DFT results

MgCuRb<sub>2</sub>F<sub>6</sub> in P4/mmm, tetragonal | DFT-r2SCAN | nearest-neighbour bond length d(Cu–F) 2.01 Å | nearest-neighbour bond length d(Mg–F) 2.02 Å | nearest-neighbour bond length d(Rb–F) 2.85 Å
IrNi<sub>4</sub>V in Cmcm, orthorhombic | DFT-r2SCAN | smallest nickel–nickel separation d<sub>min</sub> 2.31 Å | nearest-neighbour bond length d(V–Ir) 2.46 Å